Computed values

- CoGe2 (Cmce, no. 64), dilute limit of Ga doping: r2SCAN E_sol(Ga) -0.21 eV, enthalpy of solution of Ga at saturation -0.01 eV, Ga impurity relaxation volume Ω_rel -0.3 Å³
- TiGe (Fm-3m, no. 225), dilute limit of Ga doping: r2SCAN E_sol(Ga) 0.62 eV, enthalpy of solution of Ga at saturation 0.71 eV, Ga impurity relaxation volume Ω_rel 0.1 Å³, excess of the dissolution enthalpy at saturation over its element-referenced value 0.09 eV